{"compound": "YU2O6", "space_group": "Immm", "method": "r2SCAN meta-GGA", "remark": "the magnetic order is undecided", "magnetic moment [μB/formula unit]": 3.00}
{"compound": "clinopyroxene MgGeO3", "space_group": "C2/c", "method": "r2SCAN meta-GGA", "magnetic moment per formula unit [μB]": 0.00}
{"compound": "K3OCl", "space_group": "Pnma", "method": "r2SCAN+rVV10", "net moment [μB/formula unit]": 0.00}
{"compound": "Ca2CoNi3", "space_group": "P63/mmc", "method": "r2SCAN meta-GGA", "magnetic moment per formula unit [μB]": 2.23}